First-principles data

Within r2SCAN, trigonal Ta3Cr8In (space group P3m1, No. 156) is found to have an interband contribution to ε2 at 0.5 eV of 89, an interband contribution to ε2 at 0.75 eV of 59, an interband contribution to ε2 at 1 eV of 54, an interband contribution to ε2 at 1.25 eV of 41, an interband contribution to ε2 at 1.5 eV of 34 and an interband contribution to ε2 at 2 eV of 34. monoclinic WMo5 (space group C2/m, No. 12) was studied in r2SCAN, where its interband contribution to ε2 at 0.5 eV equals 16, its interband contribution to ε2 at 0.75 eV equals 20, its interband contribution to ε2 at 1 eV equals 20, its interband contribution to ε2 at 1.25 eV equals 18, its interband contribution to ε2 at 1.5 eV equals 21 and its interband contribution to ε2 at 2 eV equals 30.